| compound | space group | method | remark | result |
|---|---|---|---|---|
| Co3 La2 | Cmce, #64 | GGA-PBEsol | other calculations of this phase find no net moment | total spin moment 1.72 μB per formula unit |
| N5 Np1 Y4 | I4/m, #87 | r²SCAN | - | magnetic moment per formula unit 0.00 μB |
| Ir1 Mn1 Ti1 Zn1 | F-43m, #216 | r2SCAN+rVV10 | - | magnetic moment per formula unit 3.66 μB |
| Al1 Cu1 Fe1 | P4/nmm, #129 | r2SCAN+SOC | - | magnetic moment 2.34 μB/formula unit |
| Nb4VN5 | I4/mmm | DFT-LDA | another spin order may be lower | net magnetic moment 1.02 μB/formula unit |
| Mo5OsGaSi | P4mm | GGA-PBEsol | - | total spin moment per formula unit 0.00 μB |
| Nb1 O3 Rb1 | P2/c, #13 | r²SCAN | - | net moment 0.00 μB per formula unit |
| ScNi | Pnma | r²SCAN | - | magnetic moment 0.00 μB per formula unit |
| Fe2 O5 P1 | Imma, #74 | r²SCAN | - | total magnetic moment per formula unit 0.00 μB |
| Ba2LaRuO6 | P-1 | WC | another spin order may be lower | net moment per formula unit 3.0 μB |
| Co1 Sb2 Sc3 Zr3 | P-62m, #189 | GGA-PBEsol | - | total magnetic moment 0.00 μB/formula unit |
| AgScSe2 | R3m | r²SCAN | - | net magnetic moment 0.00 μB per formula unit |
| PdPt5Cu4 | P4/mmm | r²SCAN | - | net moment per formula unit 0.33 μB |
| Au1 C1 Nb1 Ti2 | P4/mmm, #123 | r²SCAN | - | magnetic moment 0.99 μB per formula unit |
| defect chalcopyrite ZnAl2Se4 | - | r2SCAN+rVV10 | - | total magnetic moment per formula unit 0.00 μB |
| CaPt4Bi | F-43m | r²SCAN | - | magnetic moment per formula unit 0.00 μB |
| Be1 Li4 Se3 | I4_1/a, #88 | HSEsol | - | magnetic moment 0.00 μB/formula unit |
| F6 H8 N2 Na1 V1 | C2/m, #12 | r2SCAN+U | - | total spin moment per formula unit 2.00 μB |
| La3 Ni1 | Pnma, #62 | r2SCAN0 | - | total spin moment 0.17 μB per formula unit |
| Pa3 Sb5 Th1 | P6_3/mcm, #193 | r2SCAN+rVV10 | - | magnetic moment 4.70 μB per formula unit |
| In31 Rb1 | I4/mmm, #139 | GGA-PBEsol | - | net moment per formula unit 0.00 μB |
| B1 Be1 Ta1 | P-6m2, #187 | r²SCAN | - | total magnetic moment 0.00 μB per formula unit |
| Bi8 Cu2 Li1 Sb1 | P-3m1, #164 | r2SCAN+rVV10 | - | magnetic moment 0.00 μB/formula unit |
| Ge4 In3 Sr4 | C2/m, #12 | r²SCAN | - | total magnetic moment per formula unit 0.00 μB |
| Na1 Se2 Tb1 | R-3m, #166 | rev-vdW-DF2 | 4f moments left out | net magnetic moment 0.00 μB per formula unit |
| Ag1 Cd2 Ga1 Te4 | I-4, #82 | HSE | - | total magnetic moment 0.00 μB per formula unit |
| Mo1 Re1 Ti1 | P-3m1, #164 | r²SCAN | - | total magnetic moment per formula unit 0.00 μB |
| Cr1 Pd2 Zn1 | Fmmm, #69 | GGA-PBEsol | - | magnetic moment per formula unit 0.00 μB |
| In2MnSnTe4 | I-42m | HSE | - | net moment per formula unit 0.00 μB |
| Cs2 F6 K1 Ni1 | Fm-3m, #225 | PBE+U | - | net moment per formula unit 3.0 μB |
| O4 V1 Y1 | I4_1/amd, #141 | r2SCAN+rVV10 | - | magnetic moment per formula unit 0.00 μB |
| As2 Ba1 Ni1 Ru1 | I-4m2, #119 | r²SCAN | the magnetic order is undecided | total magnetic moment 0.51 μB per formula unit |